Calculated properties

According to MS1, Al2In2PAsSb2 [Amm2] has a formation energy of -0.3 eV per atom.
According to r²SCAN+rVV10, PmScSiO5 [#2] has a formation energy of -3.6 eV per atom.